Compound; Functional; Remark; Schottky barrier Φn [eV]; Schottky barrier Φp [eV]
P-3m1 PtSe2(0001) deposited on P4_2/nmc HfO2(101); r2SCAN+rVV10 with HSE06 band edges; this method failed a lab check: a barrier's change between two metals on one substrate; 3.39; 2.91
Pnma NiSi(111) deposited on I4/mmm CsAuCl3(112); r2SCAN+rVV10 with HSE06 band edges; this method failed a lab check: a barrier's change between two metals on one substrate; 0.01; 0.83
ScGe on Si(001); r2SCAN with HSE06 band edges; -; 0.0390; 1.08
Ir2Si on GaN(000-1); r2SCAN with HSE06 band edges; this method failed its lab check; 0.40; 2.75